First-principles data

Au2ZnGeTe4 (I-4) / r2SCAN meta-GGA / unit cell volume: 477.9 Å³ / number of formula units Z: 2 / volume per atom: 29.87 Å³
ScGeSb (#129) / r2SCAN meta-GGA / cell volume (6 atoms): 128.6 Å³